Ti6Ga2P (P-62m) by r2SCAN+DMFT at 600 K with a fixed double counting → magnetic-ion character at the poorer band edge in DMFT, set to 0 if gapless or if a wide band determines the gap 0.00 %, electronic heat capacity coefficient by DMFT 17.19 mJ/(mol K²)
V2CrNi (P42/mmc), double counting: fixed, bands: pbesol, kelvin: 600 by PBEsol+DMFT at 600 K with a fixed double counting → magnetic-ion character at the poorer band edge in DMFT, set to 0 if gapless or if a wide band determines the gap 0.00 %, electronic heat capacity coefficient by DMFT 32.8 mJ/(mol K²)
Y4Ni2Zn3 (P2/m) by r2SCAN+DMFT at 600 K with a fixed double counting → magnetic-ion character at the poorer band edge in DMFT, set to 0 if gapless or if a wide band determines the gap 0.00 %, electronic heat capacity coefficient by DMFT 12.6 mJ/(mol K²)
TiTaAl6 (P4/mmm) by PBEsol+DMFT at 600 K with a fixed double counting → magnetic-ion character at the poorer band edge in DMFT, set to 0 if gapless or if a wide band determines the gap 0.00 %, electronic heat capacity coefficient by DMFT 5.28 mJ/(mol K²)
TiVP (Pnma) by r2SCAN+DMFT at 600 K with a fixed double counting → magnetic-ion character at the poorer band edge in DMFT, set to 0 if gapless or if a wide band determines the gap 0.00 %, electronic heat capacity coefficient by DMFT 3.27 mJ/(mol K²)
Gd2Ni2Al (Immm) by PBEsol+DMFT at 600 K with a fixed double counting → magnetic-ion character at the poorer band edge in DMFT, set to 0 if gapless or if a wide band determines the gap 0.00 %, electronic heat capacity coefficient by DMFT 8.70 mJ/(mol K²)
ErVGe (P4/nmm), double counting: fixed, bands: pbesol, kelvin: 600 by PBEsol+DMFT at 600 K with a fixed double counting (remark: 4f levels left out) → magnetic-ion character at the poorer band edge in DMFT, set to 0 if gapless or if a wide band determines the gap 0.00 %, electronic heat capacity coefficient by DMFT 15.3 mJ/(mol K²)